First-principles data

According to r²SCAN, orthorhombic HgSnSe (Cmme, orthorhombic) (at 6 GPa) has a distance from mercury to the furthest atom in its first coordination sphere of 3.337 Å and a dilatation ΔV/V of -13.17 %.